Computed values

diopside-type CaMgGe2O6, N_O center, Wyckoff position 8f (0.14, 0.03, 0.01) by r2SCAN with HSE06 band edges → (+/3+) defect level above the top of the valence band 0.68 eV, (+/3+) defect level below the bottom of the conduction band 4.50 eV, (0/+) defect level above the top of the valence band 1.61 eV, (0/+) defect level below the bottom of the conduction band 3.56 eV, (-/0) defect level above the top of the valence band 2.11 eV, (-/0) defect level below the bottom of the conduction band 3.07 eV
Mg2GaPN4 (space group Pmn2_1, #31), C_N center, at (0.22, 0.81, 0.09) on the 4b Wyckoff position by DFT-HSE06 → (-/0) defect level above the top of the valence band 1.71 eV, (-/0) defect level below the bottom of the conduction band 2.33 eV
sinoite (disilicon dinitride oxide), V_N center by DFT-r2SCAN (remark: v_N can rearrange into a lower defect; at or just beyond a band edge in HSE06) → (3-/2-) defect level above the top of the valence band 6.08 eV
YCuSe2 (yttrium copper selenide) (space group P2/m, #10), V_Se center, Wyckoff position 2n (0.26, 0.5, 0.17) by DD-RSH-CAM (remark: further charges may be stable) → (0/2+) defect level above the top of the valence band 1.05 eV, (0/2+) defect level below the bottom of the conduction band 0.83 eV
Mg2SnS4 (magnesium tin sulfide) (space group Pnma, #62), N_S center, crystallographic site 4c, frac. coords. [0.41, 0.25, 0.3] by DFT-HSE06 → (-/3+) defect level above the top of the valence band 0.73 eV, (-/3+) defect level below the bottom of the conduction band 2.51 eV
Rb2ZnH4 (space group Pnma), H vacancy, site 4c at 0.46 0.25 0.59 by DD-RSH-CAM → (0/+) defect level above the top of the valence band 4.17 eV, (0/+) defect level below the bottom of the conduction band 2.70 eV, (-/0) defect level above the top of the valence band 5.27 eV, (-/0) defect level below the bottom of the conduction band 1.60 eV
MgCdO2 (space group R-3m), Mn on Mg's site by DFT-HSE06 → (+/2+) defect level above the top of the valence band 1.51 eV, (+/2+) defect level below the bottom of the conduction band 1.42 eV, (0/+) defect level above the top of the valence band 2.12 eV, (0/+) defect level below the bottom of the conduction band 0.81 eV
zirconium disulfide (ZrS2) (space group P6_3mc, #186), vanadium-for-zirconium substitution by DFT-HSE06 → (-/0) defect level above the top of the valence band 0.54 eV, (-/0) defect level below the bottom of the conduction band 1.24 eV
BaIn2O4 (barium indium oxide) (space group P2_1/c, #14), K_Ba center, 4e site (0.08, 0.24, 0.44) by DD-RSH-CAM → (0/+) defect level above the top of the valence band 1.29 eV, (0/+) defect level below the bottom of the conduction band 2.63 eV, (-/0) defect level above the top of the valence band 1.61 eV, (-/0) defect level below the bottom of the conduction band 2.30 eV
sodium metathioborate (NaBS2) (space group R-3c, #167), P_S center, 18e site (0.88, 0, 0.25) by r2SCAN with HSE06 band edges → (0/+) defect level above the top of the valence band 0.37 eV, (0/+) defect level below the bottom of the conduction band 3.13 eV, (-/0) defect level above the top of the valence band 1.09 eV, (-/0) defect level below the bottom of the conduction band 2.40 eV
CaCuSF (space group P4/nmm), interstitial H by DFT-HSE06 (remark: further charges may be stable) → (-/+) defect level above the top of the valence band 1.35 eV, (-/+) defect level below the bottom of the conduction band 1.54 eV
ordered CuGaSe0.5S1.5 (space group C2, #5), V_Cu center by DD-RSH-CAM → (-/0) defect level above the top of the valence band 0.07 eV, (-/0) defect level below the bottom of the conduction band 2.45 eV